Computed values

rhombohedral PtTe (space group R-3m)
functional: r2SCAN+D3(BJ)
lowest zone-center optical phonon frequency (negative if imaginary): 88.25 1/cm

2H-WS2 (space group P63/mmc), Mo_W center, growth conditions most conducive to defect formation
functional: r2SCAN+rVV10 with HSE06 band edges
defect formation energy at mid-gap: -0.05 eV